{"formula": "La2SiO4Te", "sg": "Pbcm", "case": "at a temperature of 300 K", "xc": "r2SCAN", "lattice thermal conductivity (a) [W/(m K)]": 2.7, "lattice thermal conductivity (b) [W/(m K)]": 2.8, "lattice thermal conductivity (c) [W/(m K)]": 2.1}
{"formula": "Cs4Mn3Cl10", "sg": "I4/mmm", "case": "at a temperature of 300 K", "xc": "r²SCAN+U+rVV10", "lattice thermal conductivity (a) [W/(m K)]": 1.2, "lattice thermal conductivity (b) [W/(m K)]": 1.2, "lattice thermal conductivity (c) [W/(m K)]": 0.53}
{"formula": "LaFe2SnO6", "sg": "P1", "case": "at a temperature of 300 K", "xc": "r²SCAN+U", "lattice thermal conductivity (a) [W/(m K)]": 4.8, "lattice thermal conductivity (b) [W/(m K)]": 4.5, "lattice thermal conductivity (c) [W/(m K)]": 4.1}
{"formula": "molybdenum trifluoride", "sg": "R-3c", "case": "at a temperature of 300 K", "xc": "r²SCAN+U", "lattice thermal conductivity [W/(m K)]": 9.2, "isotopically pure lattice thermal conductivity [W/(m K)]": 9.3, "lattice thermal conductivity in 100 nm grains [W/(m K)]": 6.9, "lattice thermal diffusivity [mm²/s]": 3.8, "isochoric heat capacity [MJ/(m³ K)]": 2.43, "heat capacity weighted anharmonic linewidth percent of frequency": 2.4}